We ran DFT (r2SCAN) on langasite-type BTGS and found that its cell volume is 328.0 Å³ and its number of atoms in the cell is 23.
When orthorhombic Cs₂HgSn₃Se₈ (P2₁2₁2₁) is calculated with BLYP (remark: it relaxed far from the starting structure), the cell volume (Z = 4) is 2475 Å³.